- CaW5B18 (P3m1): DFT (r2SCAN) net moment per formula unit 0.00 μB
- Ba24Sr11AlO36 (Pm): r2SCAN0 (remark: the magnetic order is undecided) magnetic moment 1.00 μB per formula unit
- TlB2F7 (Pa-3): DFT (r2SCAN) total magnetic moment per formula unit 0.00 μB
- NbCo3Zn2 (P4/mmm): PBEsol+SOC total magnetic moment 0.18 μB/formula unit
- ScTiRuO6 (Pmn21): r2SCAN+U net magnetic moment 0.00 μB/formula unit
- Zr4TaN4 (I4/m): DFT (r2SCAN) magnetic moment per formula unit 0.00 μB
- NaYbS2 (R-3m): DFT (r2SCAN) magnetic moment 0.00 μB/formula unit
- Cs2Ba3Mo3Re2O20 (Cc): DFT (r2SCAN) net moment 0.00 μB/formula unit
- ZrFeGa (Imma): DFT (r2SCAN) magnetic moment 1.45 μB/formula unit
- CsMnIO6 (P312): DFT (r2SCAN) total spin moment per formula unit 0.00 μB
- Co2NiGe3 (P4/mmm): TM (remark: another spin order may be lower) magnetic moment per formula unit 1.58 μB
- Na2CoNiF6 (C2): PBE+U total magnetic moment 0.00 μB/formula unit
- LuNi5 (P6/mmm): DFT (PBEsol) total spin moment 1.35 μB/formula unit
- MgTi2O4 (Cmcm): r2SCAN+rVV10 total spin moment per formula unit 0.00 μB
- Nb9Se2S2 (C2/m): DFT (r2SCAN) total magnetic moment 0.00 μB/formula unit
- M'-YTaO4 (P2/c): DFT (r2SCAN) net moment 0.00 μB/formula unit